Simulation summary

tetragonal AuCs₅Br₄ in I4/mmm
functional: HSE06 hybrid DFT
unit cell volume: 1001 Å³
number of formula units Z: 2

Ba3SrHf2O8 in Amm2
functional: r2SCAN meta-GGA
conventional cell volume (28 atoms): 455.0 Å³
volume per atom: 16.25 Å³

Zr5NbC2N4 in Amm2
functional: DFT (PBEsol)
conventional cell volume (Z = 2): 312.4 Å³

hexagonal GaV₄GeC₂ in P-6m2
functional: PET-MAD-S 1.6 (machine-learned potential)
unit cell volume: 94.52 Å³
number of atoms in the cell: 8

tetragonal Bi₂YbO₄Cl in P4/mmm
functional: r2SCAN meta-GGA
cell volume V: 131.7 Å³
number of atoms in the cell: 8
volume per atom: 16.46 Å³

hexagonal Sn₆Fe₆Ti in P6/mmm
functional: r2SCAN meta-GGA
unit cell volume (13 atoms): 218.8 Å³
volume per atom: 16.83 Å³

cubic TiAlSrLaO₆ in F-43m
functional: DFT (PBEsol)
unit cell volume: 449.3 Å³
number of formula units Z: 4

tetragonal Ir₄GeP in P4/mmm
functional: r2SCAN meta-GGA
volume of the unit cell (6 atoms): 89.94 Å³

orthorhombic PdMg₂O₄ in Imma
functional: r2SCAN meta-GGA
unit-cell volume: 305.2 Å³
number of atoms in the cell: 28

tetragonal BeCaF₄ in I4₁/a
functional: r2SCAN meta-GGA
unit cell volume (24 atoms): 259.2 Å³
volume per atom: 10.80 Å³

monoclinic NbLaS₄ in P2/c
functional: HSE06 hybrid DFT
unit-cell volume: 281.3 Å³
number of formula units Z: 2
volume per atom: 23.44 Å³

ZrRuN2 in P4/mmm
functional: MACE-MPA-0 (machine-learned potential)
cell volume V (Z = 1): 44.41 Å³

rhombohedral In₂SbTe₄ in R-3m
functional: optB86b-vdW
volume of the unit cell (hexagonal axes): 661.9 Å³
number of atoms in the cell: 21
volume per atom: 31.52 Å³

tetragonal Ta₅Ti₂ in I4/mmm
functional: EAM (force field)
volume of the conventional unit cell: 251.7 Å³
number of atoms in the cell: 14
volume per atom: 17.98 Å³

IrPt2Al4 in C2/m
functional: r2SCAN meta-GGA
conventional cell volume (14 atoms): 212.1 Å³
volume per atom: 15.15 Å³

Sr2TlInCl2Br4 in Pm
functional: r2SCAN meta-GGA
unit-cell volume: 346.5 Å³
number of formula units Z: 1

zincblende YN
functional: r2SCAN meta-GGA
volume of the unit cell: 146.2 Å³
number of formula units Z: 4
volume per atom: 18.27 Å³

rhombohedral Bi₂SSe₂ in R-3m
functional: rVV10
volume of the conventional unit cell (hexagonal axes, Z = 3): 432.3 Å³
volume per atom: 28.82 Å³

cubic perovskite CsGeBr₃
functional: DFT (PBEsol)
unit-cell volume: 163.0 Å³
number of atoms in the cell: 5
volume per atom: 32.60 Å³

orthorhombic TiMg₂SiN₄ in Pmn2₁
functional: DFT (PBEsol)
conventional cell volume: 183.5 Å³
number of formula units Z: 2

orthorhombic In₂AsSb in Pmm2
functional: PET-MAD-S 1.6 (machine-learned potential)
unit cell volume: 378.3 Å³
number of formula units Z: 3
volume per atom: 31.52 Å³

monoclinic MoNbHf₄C₆ in C2/m
functional: r2SCAN meta-GGA
unit cell volume: 284.4 Å³
number of formula units Z: 2

cubic CaAsO₃ in Fm-3m
functional: DFT (PBEsol)
unit-cell volume: 467.0 Å³
number of formula units Z: 8

rhombohedral MoCd₂MgO₆ in R3
functional: r2SCAN meta-GGA
volume of the conventional unit cell (hexagonal axes): 363.6 Å³
number of formula units Z: 3
volume per atom: 12.12 Å³